Calculated properties

crystal; symmetry; theory; remark; result
Be1 S4 Sr1; P2_1/c; DFT-PBE; -; volume of the unit cell (Z = 2) 279.8 Å³
CrB-type ThRh; -; DFT (r2SCAN); -; "unit-cell volume 185.6 Å³; number of formula units Z 4; volume per atom 23.20 Å³"
Sc1 Si1 Te3; P-31m; r2SCAN+D3(BJ); -; unit cell volume (Z = 2) 304.9 Å³
Co1 Ge2 Ir1; P2_1; DFT-PBEsol; -; unit cell volume (Z = 2) 107.4 Å³
Br1 I3 In4 O4; Cm; SevenNet-0+D3(BJ) (machine-learned potential); -; unit cell volume (24 atoms) 554.9 Å³
Br1 Er1 Se1; Pmmn; rVV10; not the ground state; "cell volume V 183.7 Å³; number of formula units Z 2"
Ag1 Ba2 O4; I4/mmm; DFT (LDA); -; "conventional cell volume 212.6 Å³; number of formula units Z 2"
In1 Mo3 S3; P6_3/m; r2SCAN+rVV10; -; conventional cell volume (Z = 2) 279.3 Å³
pyrite-type PdSe2; -; MACE-MPA-0 (machine-learned potential); -; unit cell volume (Z = 4) 245.0 Å³
SrZr(BO3)2; R-3; DFT (r2SCAN); -; "unit-cell volume (hexagonal axes) 367.5 Å³; number of formula units Z 3"
Ag1 Cu1 Ir4; Amm2; hybrid DFT (HSE06); -; "cell volume 170.1 Å³; number of atoms in the cell 12; volume per atom 14.18 Å³"
C2 Cs1 Cu1; P4/mmm; hybrid DFT (HSE06); -; unit-cell volume (Z = 1) 116.6 Å³